Computed values

TlSe-type InTe2Tl was studied in strained cells' levels (r2SCAN, without spin-orbit coupling), where its holes' deformation potential equals 3.7 eV. Within strained cells' levels (r2SCAN, without spin-orbit coupling), trigonal BiSiTe3 [P-31m] is found to have a holes' deformation potential of 3.7 eV.